Calculated properties

[GGA-PBEsol] galena (PbS) [Fm-3m, #225], +1% uniaxial deformation along [110]: E(ε) − E(0) = 0.447 meV per atom, uniaxial stress (tension positive) = 0.636 GPa
[OFR2] ZnAlAsTe [R3m, #160]: harmonic average of the effective mass of holes over crystal directions = 0.241 m0
[r²SCAN] Mg12PtIn3 [P4/mmm, #123]: shear modulus = 22.6 GPa, E = 59.0 GPa, Poisson's ratio σ = 0.30, density ρ = 4.11 g/cc, bulk modulus (K) = 50.2 GPa, universal elastic anisotropy (AU) = 0.66
[r2SCAN+rVV10 with HSE06 band edges] α-ZrI2, point defect F_I, 2e site at (0.1, 0.25, 0.11), most favorable growth conditions for the defect: ΔHf (EF = E_VBM + Eg/2) = 0.88 eV
[r²SCAN] KNa4Pt7Cu3 [C2/m, #12]: B0 = 109 GPa
[r²SCAN] MnIr5 [Cmmm, #65]: B0 = 307 GPa
[r2SCAN+rVV10] P-3m1 ZrSe2(0001) on Pnnm OsP2(010): W_sep = 0.486 J/m^2, minimum interfacial distance = 2.33 angstrom, dipole-induced potential shift at the interface = 0.321 eV
[r²SCAN] Ba6SrZr(BO3)6 [R-3, #148]: average Ba Bader charge = 1.63 e, average Sr Bader charge = 1.66 e, average Zr Bader charge = 2.71 e, average B Bader charge = 2.39 e, average O Bader charge = -1.58 e
[r2SCAN+rVV10] AgMo6Se6 [C2/m]: electric field gradient Vzz at Ag = -6.69 ×10²¹ V/m², asymmetry parameter η of the Ag EFG tensor = 0.37
[r²SCAN] Y2Rh6SiB [Fm-3m, #225]: heat of formation = -0.8 eV atom⁻¹
[optB86b-vdW] Ti3Ni3Ge2Si [P-62m, #189], point defect Si_Ge^×, 27-atom host supercell, chemical potentials taken from the elemental phases (remark: doubtful: it includes the strain energy of another functional's geometry): ΔEf = -0.4 eV
[r2SCAN+rVV10] C6H6N4O4 [P-1, #2]: mean Bader atomic volume of carbon = 8.6 Å3, mean Bader atomic volume of hydrogen = 3.6 Å3, mean Bader atomic volume of oxygen = 14.8 Å3, mean Bader atomic volume of nitrogen = 10.9 Å3
[r²SCAN] Y8AsP3Se4 [R-3m, #166]: reflectivity at 450 nm = 24 %, reflectivity at 550 nm = 17 %, reflectivity at 633 nm = 9 %, reflectivity at 650 nm = 8 %
[GGA-PBEsol] MgHg2ZnS4 [R3m, #160]: Debye temperature derived from elastic moduli = 214.5 K
[r2SCAN+rVV10] C20H22CuN4O8 [P-1]: Curie–Weiss temperature = 0.005 K
[r²SCAN] MgCo4Al8 [I4/mmm]: maximum ρλ over the transport axes = 20.2 ×10⁻¹⁶ Ω m², degree of spin polarization of the current = 10 %